Simulation summary

NaAlTi3O8 (Cm) by r2SCAN with the gap of HSE06, with independent particles => highest principal long-wave refractive index 2.15, energy of the single oscillator that stands for its dispersion 7.7 eV
SrCaAgSi3 (Fmmm) by r2SCAN => colour CIELAB (L*) 70, colour CIELAB (a*) -1, colour CIELAB (b*) -4, colour CIELAB (C*) 5
ScIn3S6 (I4_1/amd) by DD-r2SCANH with spin-orbit coupling => excess of the least direct gap over the band gap by DD-r2SCANH 0.07 eV
Y(OH)3 (yttrium hydroxide) (R-3) by r2SCAN => electron density of states mass 0.53 m_e, effective density of conduction states at 300 K 9.6e+18 per cm³, distance to the next conduction band 1.28 eV, hole mass 6.7 m_e, hole density of states mass 10 m_e, effective density of valence states at 300 K 7.9e+20 per cm³
InAl2As3 (Cc) by r2SCAN+rVV10 and r2SCAN (remark: signs depend on the cell's orientation) => piezoelectric strain coefficient (d11) 0.1 pC/N, piezoelectric strain coefficient (d12) -0.2 pC/N, piezoelectric strain coefficient (d13) 0.1 pC/N, piezoelectric strain coefficient (d15) 0.3 pC/N, piezoelectric strain coefficient (d24) 0.1 pC/N, piezoelectric strain coefficient (d26) -0.4 pC/N
Pb3Ti2O7 (I4/mmm) by r2SCAN => electron density of states mass 2.5 m_e, effective density of conduction states at 300 K 1e+20 per cm³, distance to the next conduction band 0.00 eV, hole mass 0.56 m_e, hole density of states mass 1.6 m_e, effective density of valence states at 300 K 5e+19 per cm³
Y3Ta3NiOsIr4Sb6 (Pmm2), (132) surface plane, spin-paired calculation by r2SCAN (remark: may be polar) => surface energy 1.66 J/m2
Lu2WO6 (P2_12_12_1), oxygen vacancy defect, 4a site at x = 0.09, y = 0.84, z = 0.03, growth conditions giving the lowest defect formation energy by r2SCAN with HSE06 band edges => formation energy with Fermi level at valence band top (charge +2) -4.99 eV, formation energy with Fermi level at valence band top (charge +1) -1.11 eV, formation energy with Fermi level at valence band top (charge 0) 2.81 eV, formation energy with Fermi level at valence band top (charge -1) 7.25 eV